Ba2 Te4 Th1 (Cmmm) / r²SCAN+rVV10 / net moment 0.0 μB per atom
C1 Co2 Fe1 Zn1 (C2/m) / r2SCAN / density 7.68 g/cm³ / energy above competing phases 203 meV/atom / cohesive energy 4.54 eV/atom / states at Fermi level 0.33 per eV per atom
ordered Sn$_{0.5}$Si$_{0.5}$O$_2$ (Pmn2$_1$) / r2SCAN / energy of formation -2.3 eV per atom
ThCr2Si2-type SrCo$_2$Si$_2$, lattice fixed to that of LaCo$_2$Si$_2$ / LDA / density of states within about 0.2 eV of the Fermi level 0.484 states/eV per atom
Si4 Ta1 W1(100) surface (C2/m), film thickness 16.0 Å / PBE / surface energy 2.2 J/m²
CsCl-type CuY / PBE+SOC / density of states within about 0.2 eV of the Fermi level 0.581 states/eV per atom / mean Fermi velocity 5.799 10⁵ m/s
C2 Ga1 Sc2 (I4/mmm) / PBEsol / elastic constant C33 346.9 GPa / elastic constant C44 73.56 GPa / Drude plasma energy (mean over directions) 4.269 eV / Drude plasma energy (in the basal plane) 4.345 eV / Drude plasma energy (along c) 4.114 eV / resistivity times mean free path, ρλ (mean over directions) 13.86 10⁻¹⁶ Ω m²
Al1 Ge1 I2 La1 (R3m) / r²SCAN+D4 / density 4.85 g/cm³ / energy above competing phases 161 meV/atom
epsilon-tantalum(III) nitride (P$\bar{6}$2m) / r2SCAN / width of the clear window above the lowest plasmon 0.35 eV / width of the hyperbolic range of photon energy 0.00 eV / chroma C* 3 / lightness L* 71 / redness a* 1 / yellowness b* -3
layered LiRhO$_2$ (R$\bar{3}$m) / LDA / volume 9 Å³ per atom
TlSbS$_2$ (thallium antimony disulfide) (P4$_1$22) / HSE06 / net moment 0.0 μB per atom
Pb3ZrS2 (P-3m1) / r2SCAN / density 7.83 g/cm³ / energy above competing phases 18 meV/atom / cohesive energy 4.22 eV/atom / states at Fermi level 0.49 per eV per atom
Al3 P1 Se3 (Cm) / DD-RSH-CAM with spin-orbit coupling / computed excess of the least direct gap over the band gap by DD-RSH-CAM 0.14 eV
F6 Hf1 Ni1 (R$\bar{3}$) / r²SCAN+U fit to orders, Monte Carlo / Néel temperature by the fit to orders 3 K
Si2CO6 (C2), at 4 GPa / HSE06@PBE / computed band gap 8.7 eV
Ga1 In1 S4 Zn1 (P3m1) / r²SCAN+rVV10 / volume 22 Å³ per atom